According to SG4, tetragonal InAl₂P₂As (I4̄m2, tetragonal) (-1.5% (110) biaxial strain) has a ΔE vs. the undeformed cell of 3.440 meV/atom and an average of the two in-plane principal stresses (tension taken as positive) of -1.635 GPa.

According to PET-OMat-S (machine-learned potential), orthorhombic ruthenium diboride (Pmmn, orthorhombic) ([001]–[100] shear strain: +0.75%) has a ΔE vs. the undeformed cell of 0.230 meV/atom and a τ_shear of 0.955 GPa.

At the SevenNet-l3i5 (machine-learned potential) level, orthorhombic CaLa₂CoBi (Imma, orthorhombic) (+0.5% (001) biaxial strain) shows a ΔE vs. the undeformed cell of 0.249 meV/atom and an average of the two in-plane principal stresses (tension taken as positive) of 0.248 GPa.

At the r2SCAN+D3(BJ) level, BaAgGa3 (I4mm) (+1.6% biaxial strain in the (001) plane) (remark: doubtful) shows a ΔE vs. the undeformed cell of 2.332 meV/atom.

According to PET-MAD-S 1.6 (machine-learned potential), B3NP2 (Imm2) (+3% uniaxial strain along [010]) has a ΔE vs. the undeformed cell of 12.41 meV/atom and a longitudinal stress in uniaxial tension (+) or compression (−) of 13.58 GPa.

According to MACE-MPA-0 (machine-learned potential), tetragonal RhSn₂ (I4/mcm, tetragonal) (+1% (001) biaxial strain) has a ΔE vs. the undeformed cell of 2.892 meV/atom and an average of the two in-plane principal stresses (tension taken as positive) of 2.262 GPa.

According to MACE-MPA-0 (machine-learned potential), orthorhombic Hf₃InP (Cmcm, orthorhombic) (uniaxially strained by +1.6% along [010]) has a ΔE vs. the undeformed cell of 0.875 meV/atom and a longitudinal stress in uniaxial tension (+) or compression (−) of 0.857 GPa.

According to r2SCAN, tetragonal RhPt₅ (P4/mmm, tetragonal) (+4.5% (001) biaxial strain) (remark: doubtful) has a ΔE vs. the undeformed cell of 38.96 meV/atom.

At the PBEsol level, tetragonal tin(IV) oxide (I4/m, tetragonal) ([100]–[001] shear strain: +2.25%) shows a ΔE vs. the undeformed cell of 1.383 meV/atom and a τ_shear of 1.286 GPa.

According to PBEsol, CuPt-ordered InAlP₂ (R3m, rhombohedral) ((0001) biaxial strain, ε_∥ = -3%, ε_⊥ = 0) has a ΔE vs. the undeformed cell of 25.28 meV/atom and an average of the two in-plane principal stresses (tension taken as positive) of -6.257 GPa.

At the r2SCAN-L level, tetragonal BaBiO₂I (I4mm, tetragonal) ([100]–[001] shear strain: +2.25%) shows a ΔE vs. the undeformed cell of 0.499 meV/atom and a τ_shear of 0.303 GPa.

According to PBEsol, orthorhombic Ca₂Ga₂O₅ (Ima2, orthorhombic) (-1% (001) biaxial strain) has a ΔE vs. the undeformed cell of 2.356 meV/atom and an average of the two in-plane principal stresses (tension taken as positive) of -2.896 GPa.

At the HSE06 level, rhombohedral Ag₅Sn (R32, rhombohedral) (+3.6% (101̄0) biaxial strain) shows a ΔE vs. the undeformed cell of 10.94 meV/atom and an average of the two in-plane principal stresses (tension taken as positive) of 3.414 GPa.

According to LDA, tetragonal Al₂PAs (P4̄m2, tetragonal) (+2.4% uniaxial deformation along [001], cell otherwise fixed) has a ΔE vs. the undeformed cell of 4.538 meV/atom and a longitudinal stress in uniaxial tension (+) or compression (−) of 2.886 GPa.

At the PBEsol level, tetragonal TiAu₂ (I4/mmm, tetragonal) (-0.75% (110) biaxial strain) (remark: doubtful) shows a ΔE vs. the undeformed cell of 2.630 meV/atom.

According to r2SCAN, tetragonal indium mononitride (P4₂/mnm, tetragonal) ((001) biaxial strain, ε_∥ = -1.5%, ε_⊥ = 0) has a ΔE vs. the undeformed cell of 6.682 meV/atom and an average of the two in-plane principal stresses (tension taken as positive) of -4.157 GPa.

At the PBEsol level, rhombohedral MgCdO₂ (R3̄m, rhombohedral) ((0001) biaxial strain, ε_∥ = +2%, ε_⊥ = 0) shows a ΔE vs. the undeformed cell of 8.618 meV/atom and an average of the two in-plane principal stresses (tension taken as positive) of 6.187 GPa.

According to LDA, tetragonal Pb₃SnSeTe₃ (P4/mmm, tetragonal) (+2% (001) biaxial strain) has a ΔE vs. the undeformed cell of 10.87 meV/atom and an average of the two in-plane principal stresses (tension taken as positive) of 2.673 GPa.

According to EAM (force field), MoNiAg2Al6 (Amm2) (-3% uniaxial strain along [100], other dimensions held) (remark: doubtful: it relaxed to a cell whose proportions differ from the given one's by over 8%) has a ΔE vs. the undeformed cell of 7.031 meV/atom and a longitudinal stress in uniaxial tension (+) or compression (−) of -4.442 GPa.

According to LDA, rhombohedral AlBP₂ (R3m, rhombohedral) (uniaxially strained by +2% along [0001]) has a ΔE vs. the undeformed cell of 4.970 meV/atom and a longitudinal stress in uniaxial tension (+) or compression (−) of 5.190 GPa.

At the LDA level, trigonal Ge₃SeTe₂ (P3m1, trigonal) (+2.4% (0001) biaxial strain) shows a ΔE vs. the undeformed cell of 9.472 meV/atom and an average of the two in-plane principal stresses (tension taken as positive) of 2.514 GPa.

At the PET-MAD-S 1.6 (machine-learned potential) level, monoclinic niobium diphosphide (C2/m, monoclinic) (-1% (010) biaxial strain) shows a ΔE vs. the undeformed cell of 3.787 meV/atom and an average of the two in-plane principal stresses (tension taken as positive) of -3.874 GPa.

At the EAM (force field) level, NiTi (P-3) (+1% uniaxial strain along [0001]) (remark: doubtful) shows a ΔE vs. the undeformed cell of 0.957 meV/atom and a longitudinal stress in uniaxial tension (+) or compression (−) of 2.137 GPa.

According to PBEsol, orthorhombic GaAl₂PAs₂ (Imm2, orthorhombic) (-3% (100) biaxial strain) has a ΔE vs. the undeformed cell of 20.26 meV/atom and an average of the two in-plane principal stresses (tension taken as positive) of -4.939 GPa.